We ran DFT (PBE) on Li2AuBi (space group F-43m) and found that its unit-cell volume (Z = 4) is 314.1 Å³. When rhombohedral LiMgSeH (space group R-3m) is calculated with DFT (PBEsol), the volume of the conventional unit cell (hexagonal axes) is 430.2 Å³ and the number of formula units Z is 6. When rhombohedral NiMn2Cr3O8 (space group R-3m) is calculated with DFT (r2SCAN), the cell volume (hexagonal axes, Z = 3) is 440.2 Å³. When KCd4As3 (space group P4/mmm) is calculated with r²SCAN+rVV10, the conventional cell volume is 206.8 Å³, the number of formula units Z is 1 and the volume per atom is 25.85 Å³.